DFT results

r2SCAN meta-GGA gives MgGa12Al6 [No. 166] a volume of the conventional unit cell (hexagonal axes, 57 atoms) of 1046 Å³.
HSE12s gives HfSi5C4Ge2 [No. 156] a volume of the conventional unit cell (12 atoms) of 168.0 Å³.
r²SCAN+rVV10 predicts that SrAs [No. 187] has a volume of the conventional unit cell (4 atoms) of 122.6 Å³.
MACE-MPA-0 (machine-learned potential) gives TaHfWC3 [No. 44] a volume of the conventional unit cell (Z = 2) of 135.5 Å³.